* YSi2 [P6/mmm]: DFT (PBE) cell volume 57.59 Å³, number of atoms in the cell 3
* Na<sub>3</sub>Ni<sub>3</sub>MnO<sub>8</sub> (sodium nickel manganese oxide) [C2/m]: r2SCAN+U cell volume 312.9 Å³, number of formula units Z 2, volume per atom 10.43 Å³